GaN, Zn–Sn defect pair (Zn_Ga–Sn_Ga) | DFT-r2SCAN | binding energy (positive if they attract) (Sn_Ga(+1) + Zn_Ga(-1) → Sn_Ga–Zn_Ga(0)) 0.48 eV
monoclinic ZrO2 (space group P21/c), F on O's site next to N on O's site | PBE0 (remark: F_O–N_O(+6) may not be converged) | binding energy (positive if they attract) (F_O(+1) + N_O(+5) → F_O–N_O(+6)) -0.58 eV
alpha-quartz SiO2 (space group P3221), Al on Si's site next to Al on Si's site | DFT-HSE06 | binding energy (positive if they attract) (Fermi level at mid-gap) -1.37 eV | binding energy (positive if they attract) (Fermi level at the conduction band's bottom) -1.37 eV
MgO, Ti–Ga defect pair (Ti_Mg–Ga_Mg) | DFT-HSE06 | binding energy (positive if they attract) (Fermi level at the valence band's top) -0.87 eV | binding energy (positive if they attract) (Fermi level at mid-gap) -0.41 eV | binding energy (positive if they attract) (Fermi level at the conduction band's bottom) 0.23 eV | binding energy (positive if they attract) (between neutral defects) 0.33 eV
zircon (ZrSiO₄), N–La defect pair (N_O–La_Zr) | DFT-r2SCAN (remark: La_Zr–N_O(+5) may not be converged; the host may rearrange around La_Zr–N_O(+5); N_O(+5) can rearrange into a lower defect; N_O(+5) may not be converged; the host may rearrange around N_O(+5)) | binding energy (positive if they attract) (La_Zr(0) + N_O(+5) → La_Zr–N_O(+5)) 0.38 eV
β-Ga₂O₃, Si–Ca defect pair (Si_Ga–Ca_Ga) | DFT-r2SCAN | binding energy (positive if they attract) (Ca_Ga(0) + Si_Ga(+1) → Ca_Ga–Si_Ga(+1)) 0.33 eV | binding energy (positive if they attract) (Ca_Ga(-1) + Si_Ga(+1) → Ca_Ga–Si_Ga(0)) 0.62 eV
Cu2O (space group Pn-3m), Na on Cu's site next to a vacancy of Cu | DFT-HSE06 | binding energy (positive if they attract) (Fermi level at mid-gap) 0.89 eV | binding energy (positive if they attract) (Fermi level at the conduction band's bottom) 0.89 eV
Si, Pt–B defect pair (Pt_Si–B_Si) | DFT-HSE06 | binding energy (positive if they attract) (Fermi level at the valence band's top) 0.65 eV | binding energy (positive if they attract) (Fermi level at mid-gap) 0.24 eV | binding energy (positive if they attract) (Fermi level at the conduction band's bottom) -0.21 eV | binding energy (positive if they attract) (between neutral defects) 0.81 eV
4H-SiC (space group No. 186), O–O defect pair (Oᵢ–Oᵢ) | DFT-HSE06 (remark: O_i–O_i(+2) can rearrange into a lower defect) | binding energy (positive if they attract) (Fermi level at the valence band's top) 1.46 eV
2H-MoS₂ (space group No. 194), H–Ti defect pair (Hᵢ–Ti_Mo) | DFT-HSE06 | binding energy (positive if they attract) (Ti_Mo(-1) + H_i(+1) → Ti_Mo–H_i(0)) 0.71 eV | binding energy (positive if they attract) (Ti_Mo(-2) + H_i(+1) → Ti_Mo–H_i(-1)) 1.14 eV
rutile GeO₂, F–Al defect pair (F_O–Al_Ge) | DFT-HSE06 | binding energy (positive if they attract) (Fermi level at the valence band's top) 0.46 eV | binding energy (positive if they attract) (Fermi level at mid-gap) 0.69 eV | binding energy (positive if they attract) (Fermi level at the conduction band's bottom) 0.69 eV | binding energy (positive if they attract) (between neutral defects) 4.19 eV
cubic Y2O3 (space group Ia-3), Ge on Y's site next to a vacancy of Y | DFT-HSE06 (remark: Ge_Y–v_Y(+2) can rearrange into a lower defect; the host may rearrange around Ge_Y–v_Y(+2); a lower state of Ge_Y–v_Y(+2) may be missing; the host may rearrange around v_Y(+2); a lower state of v_Y(+2) may be missing) | binding energy (positive if they attract) (Fermi level at the host's own trapped hole's level) 0.40 eV
GaAs, H–Se defect pair (Hᵢ–Se_As) | DFT-r2SCAN | binding energy (positive if they attract) (Se_As(+1) + H_i(+1) → Se_As–H_i(+2)) -0.37 eV | binding energy (positive if they attract) (Se_As(+1) + H_i(-1) → Se_As–H_i(0)) 0.78 eV
ordered Hf₀.₅Zr₀.₅O₂ (space group No. 7), Ti–Mg defect pair (Ti_Hf–Mg_Hf), compositionally ordered alloy | DFT-r2SCAN (remark: the host may rearrange around Mg_Hf(0)) | binding energy (positive if they attract) (Mg_Hf(0) + Ti_Hf(0) → Mg_Hf–Ti_Hf(0)) 0.39 eV
rhombohedral LaAlO₃, F–F defect pair (F_O–F_O) | DFT-r2SCAN | binding energy (positive if they attract) (F_O(+1) + F_O(+1) → F_O–F_O(+2)) -0.20 eV
InGaZnO₄ (space group No. 10), Sn–N defect pair (Sn_In–N_O), compositionally ordered alloy | DFT-HSE06 | binding energy (positive if they attract) (N_O(0) + Sn_In(+1) → N_O–Sn_In(+1)) -0.63 eV | binding energy (positive if they attract) (N_O(-1) + Sn_In(+1) → N_O–Sn_In(0)) 0.56 eV